formula	symmetry	system	experiment	functional	remark	result
In2 Ni8 Se1	P4/mmm	-	-	r2SCAN meta-GGA	-	first-neighbor distance r(Ni–Se) 2.34 Å; Ni–Ni nearest-neighbor distance 2.60 Å; first-neighbor distance r(Ni–In) 2.61 Å
Cu1 Nb1 S4 Tl2	Fddd	-	-	r2SCAN+rVV10	-	electric field gradient Vzz at Nb -4.83 ×10²¹ V/m²; ηQ(Nb) 0.31; magnitude of CQ(Nb) 37.4 MHz; highest NQR transition frequency for Nb 6.18 MHz; electric field gradient Vzz at S 4.58 ×10²¹ V/m²; ηQ(S) 0.25
Hf4ZrS4Se6	Cm	sheet, 1 layer	-	rVV10	-	surface electron affinity 5.2 eV
La2 P3 Rh4	I4̄m2	-	-	r2SCAN meta-GGA	-	La 5d partial density of states at the Fermi level per eV per La atom 0.26; La 4f partial density of states at the Fermi level per eV per La atom 0.045; Rh 4d partial density of states at the Fermi level per eV per Rh atom 0.29; P 3p partial density of states at the Fermi level per eV per P atom 0.17
(NO2)AsF6	C2/m	-	-	r2SCAN+rVV10	has imaginary modes	upper limit of the phonon spectrum 2465 cm⁻¹; highest zone-center longitudinal optical phonon frequency 2465 cm⁻¹
Cu2 In1 O4	I4₁/a	-	-	r2SCAN+U	-	magnetization M 0.0 μB per atom
A15 Nb₃Te	-	-	band gap 0 eV (A15, a metal, no gap)	r2SCAN+DMFT at 600 K with a fixed double counting, paramagnetic	-	DMFT gap in the paramagnetic phase 0.0 eV; effective mass enhancement from dynamical mean-field theory 1.08; DMFT electronic specific heat coefficient per formula unit 5.5 mJ/(mol K²); equal-time local moment from DMFT 1.72 μB; DMFT persistent local moment 0.10 μB
Br6 Ce1 Cs2 K1	Fm3̄m	-	-	r2SCAN+U	-	magnetic moment on the cerium atom 1.00 μB
BaLa2O4	Fd-3m	-	-	r2SCAN meta-GGA	-	frequency of the most intense IR-active phonon 206 cm⁻¹; maximum IR mode intensity 2161 km/mol; ΣI_IR 5743 km/mol; highest polar LO phonon frequency 492 cm⁻¹
davemaoite (calcium metasilicate)	Pm3̄m	+2% uniaxial strain along [001], other dimensions held	-	DFT-LDA	-	computed lowest direct bandgap 5.112 eV
As4 Ca1 Y2 Zr1	P2/m	-	-	r2SCAN meta-GGA	-	bulk elastic modulus 81 GPa
C7H8OS2	Pca21	-	-	r2SCAN+rVV10	-	effective electron mass in the c direction 2.2 m_0; electron effective mass me* along the b direction 13 m_0; conduction-band effective mass along a 41 m_0